Calculated properties

Within r²SCAN, MgHf2MnIr2Al2 (P-4m2, tetragonal) is found to have a mean Mg Bader volume of 5.4 Å3, a mean Hf Bader volume of 13.8 Å3, a mean Mn Bader volume of 13.7 Å3, a mean Ir Bader volume of 31.5 Å3 and a mean Al Bader volume of 9.5 Å3.